Calculated properties

Q: What does r²SCAN+rVV10 with HSE06 band edges give for Sn on Sb's site in chalcostibite CuSbS2 (space group Pnma) (in the growth that favours it most)?
A: The formation energy with Fermi level in mid gap is 0.23 eV.

Q: What does r²SCAN with HSE06 band edges give for C_As in Ta4Co5As5 (space group No. 82) (site 8g at 0.09 0.21 0.75, in the growth that favours it most)?
A: The formation energy with Fermi level in mid gap is 4.32 eV.

Q: What does r²SCAN with HSE06 band edges give for Si_Ga in delafossite CuGaO2 (space group No. 166) (in the growth that favours it most) (remark: further charges may be stable)?
A: The formation energy with Fermi level in mid gap is 1.50 eV.

Task: estimate the r²SCAN with HSE06 band edges result for Zr vacancy in ZrRhSb (space group F-43m) (in the growth that favours it most).
Answer: formation energy with Fermi level in mid gap 2.10 eV

Task: estimate the r²SCAN with HSE06 band edges result for In_Si in α-Si3N4 (site 6c at 0.08 0.51 0, in the growth that favours it most) (remark: further charges may be stable).
Answer: formation energy with Fermi level in mid gap 2.46 eV

Task: estimate the r²SCAN with HSE06 band edges result for F_O in mullite-type Bi2Al4O9 (site 4g at 0.14 0.07 0, in the growth that favours it most) (remark: further charges may be stable).
Answer: formation energy with Fermi level in mid gap 0.15 eV

Task: estimate the r²SCAN+rVV10 with HSE06 band edges result for V on Mg's site in Mg3ZnTe4 (space group P-43m) (in the growth that favours it most).
Answer: formation energy with Fermi level in mid gap 1.19 eV

Task: estimate the r²SCAN+rVV10 with HSE06 band edges result for Li_Mg in Mg3HgSe4 (space group No. 215) (in the growth that favours it most).
Answer: formation energy with Fermi level in mid gap 0.49 eV

Task: estimate the r²SCAN with HSE06 band edges result for V_O in dmitryivanovite (CaAl2O4) (site 4e at 0.49 0.66 0.56, in the growth that favours it most) (remark: further charges may be stable).
Answer: formation energy with Fermi level in mid gap -0.43 eV

Task: estimate the r²SCAN with HSE06 band edges result for Sb on Sn's site in Cu2CdSnSe2S2 (space group C2) (in the growth that favours it most).
Answer: formation energy with Fermi level in mid gap 0.70 eV

Q: What does r²SCAN+rVV10 with HSE06 band edges give for Fe_Cd in HgCd3Te4 (space group No. 215) (in the growth that favours it most)?
A: The formation energy with Fermi level in mid gap is 0.47 eV.

Q: What does r²SCAN+rVV10 with HSE06 band edges give for interstitial Si in GeSiS3 (space group P21/c) (in the growth that favours it most)?
A: The formation energy with Fermi level in mid gap is 3.00 eV.

Task: estimate the r²SCAN with HSE06 band edges result for interstitial Zn in CdZn3Se4 (space group P-43m) (in the growth that favours it most) (remark: further charges may be stable).
Answer: formation energy with Fermi level in mid gap 1.23 eV

Task: estimate the r²SCAN with HSE06 band edges result for Sn_Ta in orthorhombic Ta3N5 (site 8f at 0 0.13 0.56, in equilibrium with the phases into which the crystal would decompose).
Answer: formation energy with Fermi level in mid gap 3.58 eV

Task: estimate the r²SCAN with HSE06 band edges result for Al_i in Y3AlO6 (space group No. 36) (in the growth that favours it most) (remark: further charges may be stable).
Answer: formation energy with Fermi level in mid gap 1.57 eV

Task: estimate the r²SCAN+rVV10 with HSE06 band edges result for Sc_Hf in HfS2 (space group No. 194) (in the growth that favours it most) (remark: further charges may be stable).
Answer: formation energy with Fermi level in mid gap 0.61 eV

Q: What does r²SCAN with HSE06 band edges give for Se on P's site in SrGe2P2 (space group P42mc) (in the growth that favours it most)?
A: The formation energy with Fermi level in mid gap is 1.59 eV.

Q: What does r²SCAN with HSE06 band edges give for Cl_O in grossite CaAl4O7 (site 8f at 0.12 0.25 0.65, in the growth that favours it most)?
A: The formation energy with Fermi level in mid gap is 1.69 eV.

Task: estimate the r²SCAN with HSE06 band edges result for Cl on O's site in AlVO4 (space group P-1) (site 2i at 0.48 0.38 0.29, in the growth that favours it most) (remark: further charges may be stable).
Answer: formation energy with Fermi level in mid gap 1.15 eV

Task: estimate the r²SCAN with HSE06 band edges result for Br_Se in BaAgSeF (space group No. 129) (in the growth that favours it most) (remark: further charges may be stable).
Answer: formation energy with Fermi level in mid gap 1.15 eV

Q: What does r²SCAN with HSE06 band edges give for La_i in tetragonal LaNbO4 (in the growth that favours it most)?
A: The formation energy with Fermi level in mid gap is 3.17 eV.

Task: estimate the r²SCAN with HSE06 band edges result for Mg on In's site in CuZn2InSe4 (space group I-42m) (in the growth that favours it most) (remark: further charges may be stable).
Answer: formation energy with Fermi level in mid gap 0.26 eV

Q: What does r²SCAN with HSE06 band edges give for interstitial P in CaAgP (space group P-62m) (in the growth that favours it most) (remark: further charges may be stable)?
A: The formation energy with Fermi level in mid gap is 2.39 eV.

Q: What does r²SCAN+rVV10 with HSE06 band edges give for N_O in Sn3O4 (space group No. 14) (site 4e at 0.1 0.2 0.72, in the growth that favours it most) (remark: further charges may be stable)?
A: The formation energy with Fermi level in mid gap is 2.07 eV.